DFT results

With anisotropic Eliashberg theory in r2SCAN, we obtain for Sc2NbMo2C4H (R3m, rhombohedral) (spin-orbit: if heavy) a superconducting temperature by anisotropic Eliashberg theory in r2SCAN, with any correction for spin-orbit coupling of 9.1 K.
Calculations on Heusler ScPd2In (Fm-3m, cubic) with anisotropic Eliashberg theory in r2SCAN yield a superconducting temperature by anisotropic Eliashberg theory in r2SCAN, with any correction for spin-orbit coupling of 0.5 K.